Simulation summary

r2SCAN+rVV10 predicts that amorphous Si-O (9 at.% O, balance Si, ρ = 2.335 g/cm³) (remark: a learned potential made the glass) has a Young's modulus of 113.343 GPa, a mean bond length of 2.289 Å, a formation energy of -0.121 eV/atom and a pressure of 0.537 GPa.
r2SCAN+rVV10 predicts that amorphous Si:H (26 at.% H, ρ = 1.964 g/cm³) (remark: a learned potential made the glass) has a Young's modulus of 70.314 GPa, a mean coordination of 3.991, a mean bond length of 2.348 Å, a formation energy of 0.212 eV/atom and a pressure of 0.727 GPa.
r2SCAN+rVV10 gives amorphous C88B7Si5 at 3.206 g/cm³ (remark: a learned potential made the glass) a Young's modulus of 657 GPa, a mean coordination of 3.91, a mean bond length of 1.587 Å, a formation energy of 0.577 eV/atom and a pressure of 13 GPa.
r2SCAN+rVV10 gives amorphous C:H (37 at.% H, ρ = 2.236 g/cm³) (remark: a learned potential made the glass) a Young's modulus of 265 GPa, a mean coordination of 3.52, a mean bond length of 1.493 Å, a formation energy of 0.217 eV/atom and a pressure of 15 GPa.
r2SCAN+rVV10 gives amorphous C66H34 at 2.279 g/cm³ (remark: a learned potential made the glass) a Young's modulus of 280.955 GPa, a mean coordination of 3.442, a mean bond length of 1.482 Å, a formation energy of 0.248 eV/atom and a pressure of 14.236 GPa.
r2SCAN+rVV10 predicts that amorphous N53Si47 at 2.884 g/cm³ (remark: a learned potential made the glass) has a Young's modulus of 243.340 GPa, a mean coordination of 3.477, a mean bond length of 1.807 Å, a formation energy of -0.956 eV/atom and a pressure of -6.307 GPa.